- KMgNdHg (F-43m): PET-OMat-S (machine-learned potential) volume of the conventional unit cell 499.1 Å³, number of formula units Z 4, volume per atom 31.19 Å³
- BaCoSe₂O₈ (R3̄, no. 148): r2SCAN+U unit cell volume (hexagonal axes, 36 atoms) 495.0 Å³
- SrHF (P4/nmm, no. 129): hybrid DFT (HSE06) unit cell volume 99.54 Å³, number of atoms in the cell 6
- orthorhombic As₂O₅: DFT (r2SCAN) unit cell volume 342.7 Å³, number of atoms in the cell 28
- SnZn₅CaLi₅ (Cm, no. 8): DFT (r2SCAN) unit-cell volume (24 atoms) 420.7 Å³, volume per atom 17.53 Å³
- RhCr (Pmma, no. 51): DFT (LDA) volume of the unit cell 48.40 Å³, number of formula units Z 2, volume per atom 12.10 Å³
- OsTl₂O₆ (P4₂/mnm, no. 136): PBE0 volume of the conventional unit cell (18 atoms) 237.1 Å³, volume per atom 13.17 Å³
- BiP (F4̄3m, no. 216): PBE+D3(BJ) cell volume V (8 atoms) 265.3 Å³
- TiNb2Ga2 (P4/mbm): DFT (r2SCAN) volume of the unit cell 165.9 Å³, number of atoms in the cell 10
- Cr₃N (P6₃22, no. 182): DFT-PBEsol unit cell volume (Z = 2) 79.04 Å³
- CaBaLi₃PN₄ (Cc, no. 9): DFT (r2SCAN) conventional cell volume (Z = 4) 487.6 Å³
- Pd₃LuB (Pm3̄m, no. 221): HISS conventional cell volume (5 atoms) 76.99 Å³